Computed values

Compound  Symmetry  Theory  Result
TaVH2Se4  P-6m2  r²SCAN+rVV10  unit cell volume (Z = 1) 128.6 Å³; volume per atom 16.08 Å³
Co16Si15Bi  #225  DFT (r2SCAN)  volume of the conventional unit cell (Z = 4) 1418 Å³
Ni2AgSn  Fm-3m  DFT (PBE)  cell volume 240.8 Å³; number of atoms in the cell 16
InSb2S4Cl  #12  B3LYP  unit cell volume (Z = 4) 919.0 Å³
AlRu2W  #225  DFT (r2SCAN)  conventional cell volume 225.0 Å³; number of atoms in the cell 16
YSc3AlN5  Imm2  DFT (PBEsol)  unit-cell volume 227.3 Å³; number of atoms in the cell 20
HfSiC2  P63mc  DFT (r2SCAN)  unit-cell volume (Z = 2) 104.9 Å³; volume per atom 13.11 Å³
AlCu4  #12  SevenNet-l3i5 (machine-learned potential)  unit cell volume (Z = 2) 123.1 Å³
RhFe2Ta  #123  DFT (r2SCAN)  unit cell volume 219.2 Å³; number of formula units Z 4
Cd5TeS4  #82  hybrid DFT (HSE06)  conventional cell volume 543.4 Å³; number of formula units Z 2; volume per atom 27.17 Å³
perovskite CrSmO3  -  PBE+U  volume of the unit cell 232.6 Å³; number of atoms in the cell 20
ZnLiAgS2  #119  SevenNet-0 (machine-learned potential)  unit cell volume 181.5 Å³; number of atoms in the cell 10
PbTe  Pm-3m  BEEF-vdW  cell volume 66.09 Å³; number of atoms in the cell 2
SeCl4  C2/c  r²SCAN+D3  cell volume (80 atoms) 2146 Å³
HfCu2Te3  #12  r²SCAN+rVV10  unit cell volume (Z = 4) 593.8 Å³
VCr2Pt8  Immm  DFT (r2SCAN)  unit cell volume (22 atoms) 339.7 Å³
orthorhombic IrSi  -  DFT (PBEsol)  unit cell volume 112.3 Å³; number of atoms in the cell 8
TiPt  #198  r²SCAN+rVV10  cell volume (Z = 4) 127.6 Å³
NpPd2Si2  I4/mmm  DFT (r2SCAN)  cell volume V (10 atoms) 174.1 Å³
CsThBrCl4  Pnma  DFT (r2SCAN)  cell volume V 1076 Å³; number of atoms in the cell 28
Ni4Al3  #139  DFT (r2SCAN)  cell volume V 165.9 Å³; number of formula units Z 2
Na2SiO3  Cmc21  RPBE  volume of the unit cell 333.4 Å³; number of atoms in the cell 24
Cu4Ti3  #139  SevenNet-l3i5 (machine-learned potential)  volume of the unit cell 195.7 Å³; number of atoms in the cell 14; volume per atom 13.98 Å³
Ga8PtSc2  #123  DFT (r2SCAN)  conventional cell volume 188.6 Å³; number of formula units Z 1; volume per atom 17.15 Å³